Ag7CdCr8Hf8S32 [Fmm2, orthorhombic] was studied in r²SCAN, where its volume of the conventional unit cell (224 atoms) equals 4590 Å³ and its volume per atom equals 20.49 Å³.
ordered NaBr0.5I0.5 [P4/mmm, tetragonal] was studied in HSE06, where its volume of the conventional unit cell equals 122.5 Å³ and its number of atoms in the cell equals 4.
O2Ru [Fm-3m, cubic] was studied in r²SCAN, where its volume of the conventional unit cell (12 atoms) equals 110.8 Å³ and its volume per atom equals 9.232 Å³.
CrN4V2W [Cmmm, orthorhombic] was studied in N12, where its volume of the conventional unit cell (Z = 2) equals 140.3 Å³.
AuCu2Ni2Pd3 [P4mm, tetragonal] was studied in r²SCAN, where its volume of the conventional unit cell (16 atoms) equals 215.0 Å³.
Within PBEsol, H4ThY [I4_1/amd, tetragonal] is found to have a volume of the conventional unit cell (24 atoms) of 297.1 Å³.
Within PBEsol, AgNbO4Zn [I-4, tetragonal] is found to have a volume of the conventional unit cell (Z = 2) of 224.8 Å³ and a volume per atom of 16.05 Å³.
AgTa2Te6Y [P-1, triclinic] was studied in r2SCAN+rVV10, where its volume of the conventional unit cell (60 atoms) equals 1689 Å³.
ottemannite S3Sn2 was studied in r²SCAN, where its volume of the conventional unit cell (20 atoms) equals 497.8 Å³.
LaZrC [Pmmn] was studied in SG4, where its volume of the conventional unit cell (6 atoms) equals 129.0 Å³.
Within MACE-MPA-0 (machine-learned potential), Sc3Pd2Pt [P4/mmm] is found to have a volume of the conventional unit cell (Z = 1) of 108.6 Å³ and a volume per atom of 18.09 Å³.
Within r²SCAN, Ag2AuBr6 [P21/c] is found to have a volume of the conventional unit cell of 542.2 Å³ and a number of formula units Z of 2.
HfO4Si [Ima2, orthorhombic] was studied in PBE, where its volume of the conventional unit cell equals 610.9 Å³ and its number of formula units Z equals 4.
Within r²SCAN, CNNa3O [R3m, rhombohedral] is found to have a volume of the conventional unit cell (hexagonal axes) of 270.9 Å³ and a number of formula units Z of 3.
1T''-Te2V [C2/m, monoclinic] was studied in rev-vdW-DF2, where its volume of the conventional unit cell (18 atoms) equals 435.5 Å³ and its volume per atom equals 24.19 Å³.
Within LDA, Al2SrY [Amm2, orthorhombic] is found to have a volume of the conventional unit cell of 206.5 Å³ and a number of atoms in the cell of 8.